Simulation summary

ordered Ag2ZnIn0.5Ga0.5 (Cmmm), +1.5% uniaxial strain parallel to [001] / DFT (PBEsol) / V/N: 16.6 Å3/atom
Ba2Si5N8 (Pmn21) / DFT (r2SCAN) / elastic stiffness constant C11: 364 GPa / elastic stiffness constant C12: 76.6 GPa / elastic stiffness constant C13: 80.8 GPa / elastic stiffness constant C22: 322 GPa / elastic stiffness constant C23: 124 GPa / elastic stiffness constant C33: 317 GPa
usovite-type Ba2CaCoV2F14 / r2SCAN+U / V/N: 13.7 Å3/atom
P4/nmm BaHCl(001) with a Pm-3m Ca3PN(100) overlayer / r2SCAN+rVV10 / ideal work of separation: 0.575 J/m2 / minimum distance across the interface d_min: 2.67 angstrom / interface dipole barrier: -0.453 eV
CoIr2PdGe4 (Pm) / DFT (PBEsol) / formation energy from the elements: -0.40 eV per atom
GdMgAu (P-62m) / DFT (r2SCAN) / net magnetic moment μ: 0.00 μB/atom
ordered Ba0.5Sr0.5Fe2O4 (P-31m) / r2SCAN+U / u_rms,∥c(Ba, 298 K): 0.097 angstrom / u_rms,⊥c(Ba, 298 K): 0.129 angstrom / u_rms,∥c(Sr, 298 K): 0.074 angstrom / u_rms,⊥c(Sr, 298 K): 0.094 angstrom / u_rms,∥c(Fe, 298 K): 0.085 angstrom / u_rms,⊥c(Fe, 298 K): 0.080 angstrom
Ag2HgSnSTe3 (Cm), P = 4 GPa / hybrid DFT (HSE06) / V/N: 28.7 Å3/atom
NbMoSe4 (P-6m2) / r2SCAN+rVV10 / absolute value of eQV_zz/h at the molybdenum nucleus: 4.31 MHz / frequency of the uppermost Mo NQR line: 1.29 MHz
HfSSe on ZrSSe / r2SCAN+rVV10 with HSE06 band edges (remark: this method failed a lab check: barrier for holes) / ΔE_v (ZrSSe relative to HfSSe): -0.117 eV
ordered BeGeAs1.5P0.5 (C2) / G0W0@r2SCAN (with r2SCAN's spin-orbit coupling added) / theoretical min. direct gap (G0W0, incl. SOC): 1.83 eV / lowest direct bandgap relative to the fundamental bandgap (one-shot GW with spin-orbit interaction): 0.39 eV
Sr2Au3Ga4Bi (P-4m2) / DFT (r2SCAN) / 6s-projected electron count per Bi site in the occupied bands: 1.7 / occupied Bi 6s band centre relative to E_F: -11.22 eV / 6p-projected electron count per Bi site in the occupied bands: 3.3 / occupied Bi 6p band centre relative to E_F: -3.84 eV
Hg3Se2S (Cc), holes / r2SCAN + spin-orbit coupling (remark: The undoped crystal's own electrons and holes change the coefficient by 10 μV/K or more up to 10¹⁹ per cm³ at 300 K, up to 10²⁰ at 600 K and up to 10²⁰ at 900 K, and the second set's often at heavier doping and lower temperature too. Those values, of which some even have their sign reversed, hang on the gap, and on giving electrons and holes the same relaxation time. r2SCAN can close a real gap. HSE06 gives these bands no gap) / largest ratio of power factor to scattering time at room temperature: 10 ×10¹⁰ W/(m K² s) / largest ratio of power factor to scattering time at 600 K: 32 ×10¹⁰ W/(m K² s) / largest ratio of power factor to scattering time at 900 K: 52 ×10¹⁰ W/(m K² s)
amorphous Si86B14 oxynitride with 79% N / r2SCAN+rVV10 (remark: a learned potential made the glass) / mass density ρ_m: 2.893 g/cm3 / Young's modulus: 215.523 GPa / average cation CN: 3.876 / mean bond length: 1.694 angstrom / formation energy per atom (E_form): -1.364 eV per atom
TbAu2Al2 (P4/nmm) / DFT (r2SCAN) / SC gap with 4f magnetism ignored: 0.071 meV / London penetration length excluding 4f moments: 43 nm / ξ (no 4f moments): 1500 nm / Sommerfeld constant γ including the electron-phonon factor (1 + λ): 7.1 mJ/(K² mol of formula units) / spin-summed density of states at the Fermi energy: 0.41 per eV per atom / plasma frequency: 5.6 eV
NbGe2 (P6222), (11-21) surface, ending in NbGe2 over NbGe2 and NbGe2 / DFT (r2SCAN) / surface relaxation Δz of the outer Ge atoms (relative to the slab center, outward positive): -0.02 angstrom / surface relaxation Δz of the outer Nb atoms (relative to the slab center, outward positive): -0.26 angstrom
Ba7Sr8LuO2(O2)15 (P1) / r2SCAN0 / V/N: 15.3 Å3/atom
KGeBrF2 (P21/m) / r2SCAN+rVV10 / formation energy from the elements: -2.15 eV per atom
Cd4BeSe5 (I-4) / r2SCAN and r2SCAN+rVV10 (remark: signs depend on the cell's orientation) / r41: -2.41 pm/V / r63: -2.28 pm/V / r51: -1.88 pm/V / r13: -1.86 pm/V
Hf2Rh5Au (Pbam) / DFT (r2SCAN) / formation energy from the elements: -0.77 eV per atom
Sr3LaMn2Ti2O12 (P1) / r2SCAN+U / elastic stiffness constant C11: 320 GPa / elastic stiffness constant C12: 107 GPa / elastic stiffness constant C13: 110 GPa / elastic stiffness constant C22: 297 GPa / elastic stiffness constant C23: 109 GPa / elastic stiffness constant C33: 319 GPa
BaAg2PtSi (I4mm) / DFT (r2SCAN) / formation energy from the elements: -0.40 eV per atom
Fe5Pt2Ni (Pbam), neutral Fe monovacancy (site 3 of 3), supercell size: 32 atoms / DFT (PBEsol) / average DOS within approximately ±0.4 eV of the Fermi level: 1.038 states/eV per atom / spin polarization near E_F: -28.11 % / net magnetic moment of the simulation cell (spin only): 56.22 μ_B / highest spin moment of any atom: 2.840 μ_B
Hf5Si4 (P41212) / DFT (r2SCAN) / proportion of the positive part of the thermal expansion coefficient α at room temperature cancelled by phonons with Grüneisen parameter γ < 0, from the r2SCAN functional: 0.00 % / α_V/3 at room temperature (r2SCAN, full QHA): 7.9 ppm/°C / mean linear CTE mismatch with 21 × 10⁻⁶/K at room temperature (r2SCAN): 13.4 ppm/°C
Ba2Ag3AuIn4 (P-4m2) / DFT (r2SCAN) / d_NN(Ag–In): 2.78 angstrom / d_NN(Au–In): 2.78 angstrom / d_NN(Ba–Ag): 3.69 angstrom
CaRu2Si2 (I4/mmm) / DFT (r2SCAN) / N_3d(E_F) of Ca in states/(eV·Ca atom): 0.18 / N_4d(E_F) of Ru in states/(eV·Ru atom): 0.39 / N_3p(E_F) of Si in states/(eV·Si atom): 0.16
HoMn2Ge2 (I4/mmm) / DFT (r2SCAN) / elastic stiffness constant C11: 154 GPa / elastic stiffness constant C12: 52.3 GPa / elastic stiffness constant C13: 51.7 GPa / elastic stiffness constant C33: 160 GPa / elastic stiffness constant C44: 48.9 GPa / elastic stiffness constant C66: 49.8 GPa
Sr2SiS4 (P21/m) / DFT (r2SCAN) / convex hull distance ΔE_hull: 0.0 meV per atom / cohesive energy per atom: 4.69 eV per atom / mass per unit volume: 3.19 g/cm3 [experimental value: density = 3.18 g/cm³ (monoclinic, direct density measurement)]
Hf6C5O (C2/m) / DFT (r2SCAN) / DOS(E_F): 0.18 per eV per atom
HfGe2 (Fddd) / DFT (r2SCAN) / DOS(E_F): 0.32 per eV per atom
Nb5Sb (Cmmm) / DFT (r2SCAN) / electric field gradient V_zz at Sb: 2.61 ×10²¹ V/m² / (V_xx − V_yy)/V_zz at the Sb site: 0.46 / absolute value of eQV_zz/h at the antimony nucleus: 34.3 MHz / frequency of the uppermost Sb NQR line: 9.90 MHz
WNiP2 (P63/mmc), electrons / r2SCAN + spin-orbit coupling (remark: The undoped crystal's own electrons and holes change the coefficient by 10 μV/K or more up to 10²¹ per cm³ at 300 K, up to 10²¹ at 600 K and up to 10²¹ at 900 K, and the second set's often at heavier doping and lower temperature too. Those values hang on the overlap, and on giving electrons and holes the same relaxation time. r2SCAN can close a real gap. HSE06 gives these bands no gap) / Seebeck coefficient (1e+18 cm⁻³ doping, 300 K): -2 μV/K / Seebeck coefficient (1e+19 cm⁻³ doping, 300 K): -2 μV/K